Simulation summary

KGe2N3 (space group Cmc21) by r2SCAN+rVV10 → highest AO figure of merit for longitudinal acoustic waves 5.61 10⁻¹⁵ s³/kg, highest value of the Brillouin figure n⁷p²/(ρv) 99.0 10⁻⁹ m² s/kg, orientation-averaged dn/dp -5.74 10⁻³ per GPa, maximum stress-optic coefficient 7.16 per TPa